Within DFT-r2SCAN, TiIrPt2 (space group #123) is found to have a unit-cell volume of 58.92 Å³, a number of formula units Z of 1 and a volume per atom of 14.73 Å³.

LiTi3O2N2 (space group #12) was studied in DFT-r2SCAN, where its unit-cell volume equals 292.5 Å³ and its number of formula units Z equals 4.

HfTiZr2O8 (space group #111) was studied in DFT (LDA), where its unit cell volume equals 125.7 Å³ and its number of atoms in the cell equals 12.

InGaSbBi (space group #160) was studied in DFT-PBEsol, where its volume of the unit cell (hexagonal axes, Z = 3) equals 398.0 Å³.